When the (100) surface of Cu$_2$S$_2$Sr (space group Pnma, orthorhombic) (top layer Cu, then Cu and S, from the bulk band edges) is calculated with r²SCAN, the surface ionization potential is 4.81 eV.